We ran DFT-HSE06 on a-Si-Al-O-N (cation ratio Si:Al = 55:45, N/(N+O) = 0.1) (remark: a learned potential made the glass) and found that its calculated E_gap (incl. tail states) is 4.995 eV. When a-SiScTiOx (Si:Sc:Ti = 76:19:5) is calculated with DFT-HSE06 (remark: a learned potential made the glass), the calculated E_gap (incl. tail states) is 5.156 eV. When a-Si-Al-O-N (cation ratio Si:Al = 68:32, N/(N+O) = 0.32) is calculated with DFT-r2SCAN (remark: a learned potential made the glass), the calculated E_gap (incl. tail states) is 3.892 eV. We ran DFT-HSE06 on a-Si0.64Ta0.36Ox (remark: a learned potential made the glass) and found that its calculated E_gap (incl. tail states) is 5.264 eV.